When CoAlPaO6 in P312 is calculated with r2SCAN+U shifted to the HSE06 gap, the refractive index at long wavelengths is 2.39, the electronic permittivity is 5.69, the refractive index at 589 nm is 2.55, the birefringence at long wavelengths is 0.020, the birefringence at 589 nm is 0.033 and the Abbe number is 9.1.

When monoclinic K2 Se4 Tb1 Y1 in P2/m is calculated with r2SCAN+rVV10 shifted to the HSE06 gap, the refractive index at long wavelengths is 2.28, the electronic permittivity is 5.18, the refractive index at 589 nm is 2.42, the birefringence at long wavelengths is 0.121, the birefringence at 589 nm is 0.167 and the onset of direct absorption at 1 per μm is 3.50 eV.

When orthorhombic Au1 Br6 Rb3 in Immm is calculated with r2SCAN+rVV10 shifted to the HSE06 gap, the refractive index at long wavelengths is 2.15, the electronic permittivity is 4.61, the refractive index at 589 nm is 2.84, the birefringence at long wavelengths is 0.419, the birefringence at 589 nm is 1.991 and the onset of direct absorption at 1 per μm is 1.65 eV.

When tetragonal Be1 Ge1 Te4 Tl2 in I-42m is calculated with r2SCAN+rVV10 shifted to the HSE06 gap, the refractive index at long wavelengths is 3.49, the electronic permittivity is 12.2, the refractive index at 589 nm is 4.20, the birefringence at long wavelengths is 0.209, the birefringence at 589 nm is 1.083 and the onset of direct absorption at 1 per μm is 1.23 eV.

When Pm(OH)3 in P63/m is calculated with r2SCAN shifted to the HSE06 gap, the refractive index at long wavelengths is 1.74, the electronic permittivity is 3.03, the refractive index at 589 nm is 1.76, the birefringence at long wavelengths is 0.022, the birefringence at 589 nm is 0.026 and the Abbe number is 57.

We ran r2SCAN+rVV10 shifted to the HSE06 gap on CsRbNbCl6 in P-31c and found that its refractive index at long wavelengths is 1.72, its electronic permittivity is 2.95, its refractive index at 589 nm is 1.69, its birefringence at long wavelengths is 0.017, its birefringence at 589 nm is 0.081 and its onset of direct absorption at 1 per μm is 1.71 eV.

When triclinic C16H14Cl3N3O in P-1 is calculated with r2SCAN+rVV10 shifted to the HSE06 gap, the refractive index at long wavelengths is 1.95, the electronic permittivity is 3.79, the refractive index at 589 nm is 2.12, the birefringence at long wavelengths is 0.720, the birefringence at 589 nm is 1.041 and the onset of direct absorption at 1 per μm is 2.93 eV.

We ran r2SCAN+U+rVV10 shifted to the HSE06 gap on tetragonal Cl5 Mn1 Rb2 in I4mm and found that its refractive index at long wavelengths is 1.80, its electronic permittivity is 3.25, its refractive index at 589 nm is 2.15, its birefringence at long wavelengths is 0.182, its birefringence at 589 nm is 0.377 and its onset of direct absorption at 1 per μm is 2.21 eV.